DFT results

| Compound | Space group | System | experiment | Functional | Remark | Result |
|---|---|---|---|---|---|---|
| HfAgNiCu | Pmmm | - | - | PBEsol+DMFT | - | electronic specific heat coefficient 5.600 mJ/(mol K²) |
| U4Pt11Ga20 | C2/m, no. 12 | - | - | r2SCAN meta-GGA | - | convex hull distance ΔE_hull 0.0 meV atom⁻¹; cohesive energy per atom 4.75 eV per atom; density of states at the Fermi level 0.41 per eV per atom; γ_band 33.9 mJ/(mol K²); mass per unit volume 12.39 g/cm3; E_form (SOC) -0.700 eV per atom |
| YRhPdIn | F-43m | - | - | r2SCAN meta-GGA | - | convex hull distance ΔE_hull 43 meV atom⁻¹; cohesive energy per atom 4.81 eV per atom; density of states at the Fermi level 0.65 per eV per atom; γ_band 6.08 mJ/(mol K²); mass per unit volume 9.21 g/cm3 |
| V | Fm-3m | - | V (bcc, Im-3m): Sommerfeld coefficient 9.25 mJ/(mol K²) | PBEsol+DMFT | - | electronic specific heat coefficient 5.370 mJ/(mol K²) |
| a-GeTeSe (atomic ratio Ge:Te:Se = 48:14:38) | - | - | - | r²SCAN+rVV10 | a learned potential made the glass | vibrational entropy at 300 K 5.02 k_B per atom; phonon zero-point energy 24.8 meV atom⁻¹ |
| IrRu7 | Fm-3m, no. 225 | constrained to the IrNi7 lattice | - | PBEsol+DMFT | - | electronic specific heat coefficient 16.360 mJ/(mol K²) |
| corundum-type Mg4Nb2O9 | - | - | - | a learned potential, harmonic, on a structure that the potential relaxed and DFT didn't | - | first phononic band gap edge ratio from a machine-learned interatomic potential (upper/lower, 1 when there is no gap) 1; zero-point vibrational energy (ZPVE) from a machine-learning interatomic potential 74.1 meV atom⁻¹; vibrational entropy at 298 K by a learned potential 234 J/(mol K) |
| Ni4Cu3Ga2 | P-3m1 | - | - | r2SCAN meta-GGA | - | convex hull distance ΔE_hull 40 meV atom⁻¹; cohesive energy per atom 4.19 eV per atom; density of states at the Fermi level 0.29 per eV per atom; γ_band 6.12 mJ/(mol K²); mass per unit volume 9.17 g/cm3 |
| Hf2Ni5Ir | Pbam, no. 55 | - | - | r2SCAN meta-GGA | - | convex hull distance ΔE_hull 9 meV atom⁻¹; cohesive energy per atom 5.94 eV per atom; density of states at the Fermi level 0.53 per eV per atom; γ_band 10.00 mJ/(mol K²); mass per unit volume 13.33 g/cm3; E_form (SOC) -0.554 eV per atom |
| CrPd14Cu | P4/mmm | - | - | r2SCAN meta-GGA | - | convex hull distance ΔE_hull 5 meV atom⁻¹; cohesive energy per atom 4.10 eV per atom; density of states at the Fermi level 1.34 per eV per atom; γ_band 50.7 mJ/(mol K²); mass per unit volume 11.35 g/cm3 |
| RbCu3Se2 | P-3m1, no. 164 | - | - | r²SCAN+rVV10 | - | isochoric molar heat capacity at 50 K 71.4 J/(mol K); isochoric molar heat capacity at 100 K 111.0 J/(mol K); isochoric molar heat capacity at 200 K 136.2 J/(mol K); isochoric molar heat capacity at 298 K 142.8 J/(mol K); isochoric molar heat capacity at 600 K 148.2 J/(mol K); isochoric molar heat capacity at 1000 K 148.8 J/(mol K) |
| LaPdAgAu | R3m, no. 160 | - | - | r2SCAN meta-GGA | - | convex hull distance ΔE_hull 61 meV atom⁻¹; cohesive energy per atom 4.19 eV per atom; density of states at the Fermi level 0.37 per eV per atom; γ_band 3.48 mJ/(mol K²); mass per unit volume 10.24 g/cm3; E_form (SOC) -0.612 eV per atom |
| InCrCl3 | Pm-3m, no. 221 | - | - | r²SCAN+U | - | convex hull distance ΔE_hull 30 meV atom⁻¹; density of states at the Fermi level 0.17 per eV per atom; γ_band 2.00 mJ/(mol K²); mass per unit volume 3.73 g/cm3 |
| MgMnSbO6 | P-31c, no. 163 | - | - | r²SCAN+U | - | S_vib at 50 K 8.1 J/(mol K); S_vib at 100 K 32.4 J/(mol K); S_vib at 200 K 94.5 J/(mol K); S_vib at 298 K 153.9 J/(mol K); S_vib at 600 K 287.1 J/(mol K); S_vib at 1000 K 396.0 J/(mol K) |
| Hf2ZrCo | P4/mmm, no. 123 | - | - | r2SCAN meta-GGA | - | convex hull distance ΔE_hull 54 meV atom⁻¹; cohesive energy per atom 5.95 eV per atom; density of states at the Fermi level 0.83 per eV per atom; γ_band 7.88 mJ/(mol K²); mass per unit volume 10.96 g/cm3; E_form (SOC) -0.170 eV per atom |
| Ti2MoGa | Fm-3m, no. 225 | - | - | r2SCAN meta-GGA | - | frequency of the lowest Γ-point optical mode (negative values denote imaginary frequencies) 166.4 cm^-1; mean linear expansion coefficient α at room temperature 7.584 10⁻⁶/K; Grüneisen parameter at room temperature 1.483; heat capacity at constant pressure (300 K) 94.32 J/(mol K); entropy at 298.15 K 114.32 J/(mol K) |
| TaPdGe | P-62m, no. 189 | - | - | PBEsol+DMFT | - | electronic specific heat coefficient 6.720 mJ/(mol K²) |
| La2Co2Ni | C2/m, no. 12 | - | - | r2SCAN meta-GGA | - | convex hull distance ΔE_hull 68 meV atom⁻¹; cohesive energy per atom 4.46 eV per atom; density of states at the Fermi level 0.64 per eV per atom; γ_band 7.55 mJ/(mol K²); mass per unit volume 7.71 g/cm3 |
| CaNbO3 | R-3c, no. 167 | - | - | PBEsol+DMFT | - | electronic specific heat coefficient 5.620 mJ/(mol K²) |
| Y3Rh9B2As | P-3m1, no. 164 | - | - | r2SCAN meta-GGA | - | convex hull distance ΔE_hull 84 meV atom⁻¹; cohesive energy per atom 5.85 eV per atom; density of states at the Fermi level 0.58 per eV per atom; γ_band 20.4 mJ/(mol K²); mass per unit volume 9.04 g/cm3 |
| TiRuTe | F-43m | - | - | DFT (PBEsol) | - | frequency of the lowest Γ-point optical mode (negative values denote imaginary frequencies) 210.6 cm^-1; mean linear expansion coefficient α at room temperature 7.183 10⁻⁶/K; Grüneisen parameter at room temperature 1.720; heat capacity at constant pressure (300 K) 70.08 J/(mol K); entropy at 298.15 K 88.83 J/(mol K) |
| Ba3Ag4Al4 | Cmcm, no. 63 | - | - | r2SCAN meta-GGA | - | convex hull distance ΔE_hull 15 meV atom⁻¹; cohesive energy per atom 3.19 eV per atom; density of states at the Fermi level 0.37 per eV per atom; γ_band 9.6 mJ/(mol K²); mass per unit volume 5.43 g/cm3 |
| TaNi2Pt6 | C2/m, no. 12 | - | - | r2SCAN meta-GGA | - | convex hull distance ΔE_hull 50 meV atom⁻¹; cohesive energy per atom 6.08 eV per atom; density of states at the Fermi level 0.84 per eV per atom; γ_band 17.73 mJ/(mol K²); mass per unit volume 18.75 g/cm3; E_form (SOC) -0.364 eV per atom |
| HgAlSi5As3 | P1 | temperature: 300 | - | self-consistent phonons (a learned potential corrected by r²SCAN+rVV10, on DFT's structure as the potential relaxed it when warm) | - | F_vib(300 K, SCPH, r2SCAN-corrected MLIP) 4.9 meV atom⁻¹; vibrational entropy at room temperature from SCPH with an r2SCAN-corrected machine-learning potential 271 J/(mol K); dynamical stabilization temperature (SCPH, r2SCAN-corrected potential) 0.0 K; SCPH anharmonicity σ at room temperature excluding zero-point fluctuations (interatomic potential corrected to the r2SCAN level) 0.18 |
| La2Mg16Sn | R3m, no. 160 | - | - | r2SCAN meta-GGA | - | convex hull distance ΔE_hull 31 meV atom⁻¹; cohesive energy per atom 2.15 eV per atom; density of states at the Fermi level 0.31 per eV per atom; γ_band 14.1 mJ/(mol K²); mass per unit volume 2.79 g/cm3; E_form (SOC) -0.128 eV per atom |
| Sr2PtCu | Amm2, no. 38 | - | - | r2SCAN meta-GGA | - | convex hull distance ΔE_hull 10 meV atom⁻¹; cohesive energy per atom 3.82 eV per atom; density of states at the Fermi level 0.41 per eV per atom; γ_band 3.88 mJ/(mol K²); mass per unit volume 6.65 g/cm3; E_form (SOC) -0.502 eV per atom |
| FeCoTaW metallic glass (atomic ratio Fe:Co:Ta:W = 36:32:20:12) | - | - | - | r2SCAN meta-GGA | a learned potential made the glass | vibrational entropy at 300 K 3.97 k_B per atom; phonon zero-point energy 32.5 meV atom⁻¹ |
| Zn2P2S6 | C2/m, no. 12 | - | - | r²SCAN+rVV10 | - | S_vib at 50 K 29 J/(mol K); S_vib at 100 K 89 J/(mol K); S_vib at 200 K 196 J/(mol K); S_vib at 298 K 276 J/(mol K); S_vib at 600 K 436 J/(mol K); S_vib at 1000 K 560 J/(mol K) |
| Pt4Co4Ga | I4/mmm, no. 139 | - | - | PBEsol+DMFT | - | electronic specific heat coefficient 156.78 mJ/(mol K²) |
| a-Al24.3Zr9.4Mg5.5O60.8 | - | - | - | r²SCAN+rVV10 | a learned potential made the glass | vibrational entropy at 300 K 1.80 k_B per atom; phonon zero-point energy 83.0 meV atom⁻¹ |
| Y3Fe2Ga9 | Immm, no. 71 | - | - | r2SCAN meta-GGA | - | convex hull distance ΔE_hull 33 meV atom⁻¹; cohesive energy per atom 3.88 eV per atom; density of states at the Fermi level 0.31 per eV per atom; γ_band 10.1 mJ/(mol K²); mass per unit volume 6.79 g/cm3 |
| PdNi3 | R-3m | (11-20) surface, 3.9 Å film | - | PBEsol+DMFT | - | electronic specific heat coefficient 169.36 mJ/(mol K²) |